r²SCAN gives Ba2NiPdIn4 (Amm2, No. 38) an elastic tensor component C44 of 23.1 GPa, an elastic tensor component C55 of 20.3 GPa and an elastic tensor component C66 of 40.6 GPa.

r²SCAN+U predicts that BaHoFe4O7 (P1, No. 1) has a m*_h (6° off [111]) of 2.9 m_e, a m*_h (11° off [1−11]) of 3.4 m_e and a m*_h (12° off [1−1−1]) of 7.1 m_e.

HSE gives Sc3AuO (I4/mcm, No. 140) a density of states N(E) averaged over approximately E_F ± 0.4 eV of 0.208 states/eV per atom.

r²SCAN+rVV10 predicts that UTeSe (101) (Pnma, No. 62) (top layer Te, then U) has a surface energy σ of 0.75 J m⁻².